Computed values

intermetallic Y<sub>2</sub>Ga<sub>2</sub>Al [#12] / r2SCAN / computed E<sub>g</sub>: 0.0 eV